Simulation summary

Within GGA-PBEsol, ScHfN<sub>2</sub> [P4/mmm] is found to have a phonon contribution to the resistivity at T = 300 K along the best-conducting axis, including spin-orbit effects of 8.82 μΩ-cm, a ratio of the largest to the smallest principal resistivity with spin-orbit coupling (SOC) of 1.07, a phonon-limited resistivity at 77 K from the Ziman formula, including spin-orbit coupling of 0.66 μΩ-cm, a phonon-limited (1/ρ)(dρ/dT) at T = 300 K (with SOC) of 0.480 % per K, a Drude relaxation time at 300 K with spin-orbit coupling of 11.4 fs and a PBEsol plasma energy including spin-orbit coupling of 6.83 eV.